{"compound": "ordered MoTe1.5S0.5", "space_group": "Cm", "method": "rev-vdW-DF2", "cell volume (24 atoms) [Å³]": 576.2, "volume per atom [Å³]": 24.01}